DFT results

Task: estimate the PET-OMat-S (machine-learned potential) result for orthorhombic AlIn2N3 (No. 44).
Answer: volume of the conventional unit cell (12 atoms) 168.5 Å³

Task: estimate the DFT-PBEsol result for Ta4N3 (Fmmm).
Answer: volume of the conventional unit cell 324.4 Å³, number of formula units Z 4 and volume per atom 11.59 Å³

Task: estimate the MACE-MPA-0 (machine-learned potential) result for tetragonal Ga5Mn2 (No. 127).
Answer: volume of the conventional unit cell 210.4 Å³, number of atoms in the cell 14 and volume per atom 15.03 Å³

Q: What does PET-MAD-S 1.6 (machine-learned potential) give for rhombohedral AsISn2 (No. 166)?
A: The volume of the conventional unit cell (hexagonal axes, Z = 3) is 373.8 Å³.

Task: estimate the DFT-PBEsol result for tetragonal PbTa2 (No. 139).
Answer: volume of the conventional unit cell (Z = 2) 116.7 Å³

Task: estimate the r²SCAN+SOC result for rhombohedral GeMo3Nb3Sn (No. 146).
Answer: volume of the conventional unit cell (hexagonal axes) 401.4 Å³ and number of formula units Z 3

Q: What does HSEsol give for Ta3W3Mo2 (Cmm2)?
A: The volume of the conventional unit cell is 257.8 Å³, the number of formula units Z is 2 and the volume per atom is 16.11 Å³.

Q: What does r²SCAN+rVV10 give for CsN2F (C2/m)?
A: The volume of the conventional unit cell is 380.3 Å³ and the number of atoms in the cell is 16.

Task: estimate the DFT-PBE result for LuYOsZn (F-43m).
Answer: volume of the conventional unit cell (16 atoms) 325.1 Å³

Task: estimate the DFT-r2SCAN result for Pt3Mn4 (R3) (remark: not the ground state).
Answer: volume of the conventional unit cell (hexagonal axes) 319.4 Å³ and number of formula units Z 3

Q: What does DFT-PBEsol give for orthorhombic AgLiSc2Se4 (No. 46)?
A: The volume of the conventional unit cell is 662.4 Å³ and the number of formula units Z is 4.

Q: What does DFT-r2SCAN give for Heusler AlPd2Zr (No. 225)?
A: The volume of the conventional unit cell (16 atoms) is 265.0 Å³.